Calculated properties

LDA (VWN) run on GdBi2O4Cl in P4/mmm, (001)-plane biaxial strain: -3%, cell clamped out of plane finished: maximum atom-resolved spin moment = 6.893 μ_B